Formula, Symmetry, Method, Result
Hf2Mn, #164, r²SCAN, largest sphere-integrated spin magnetisation 3.50 μ_B
FeIrAl2, #225, r²SCAN, largest sphere-integrated spin magnetisation 1.21 μ_B
Gd3CoAl3Ge2, #189, r²SCAN, largest sphere-integrated spin magnetisation 7.08 μ_B
NaZr2VF11, #12, r2SCAN+U, largest sphere-integrated spin magnetisation 2.27 μ_B
FeNiB2, #38, r²SCAN, largest sphere-integrated spin magnetisation 1.80 μ_B
AgCrHfSe4, #74, r²SCAN, largest sphere-integrated spin magnetisation 2.97 μ_B; E(best non-AM order) − E(best AM order) -39 meV per magnetic atom
Mg6CrVO8, #123, r2SCAN+U, largest sphere-integrated spin magnetisation 3.18 μ_B
Ce3Si2S8Cl, #15, r²SCAN, largest sphere-integrated spin magnetisation 0.99 μ_B
V3S4 (trivanadium tetrasulfide), #176, r²SCAN, largest sphere-integrated spin magnetisation 1.71 μ_B
AgCoRuF6, #163, r2SCAN+U, largest sphere-integrated spin magnetisation 2.65 μ_B
Co3(AsO4)2 (cobalt(II) arsenate), #14, r2SCAN+U, largest sphere-integrated spin magnetisation 2.60 μ_B; E(best non-AM order) − E(best AM order) -0.8 meV per magnetic atom
Sr3RhO6, C2/m, r²SCAN, largest sphere-integrated spin magnetisation 1.30 μ_B
NiGaCr4Se8, #216, r²SCAN, largest sphere-integrated spin magnetisation 2.89 μ_B
InIrO4, P21/c, r²SCAN, largest sphere-integrated spin magnetisation 0.58 μ_B; E(best non-AM order) − E(best AM order) -8.6 meV per magnetic atom
Sc (scandium), #194, r²SCAN, largest sphere-integrated spin magnetisation 0.48 μ_B
U2RhSi3, #191, r²SCAN, largest sphere-integrated spin magnetisation 2.33 μ_B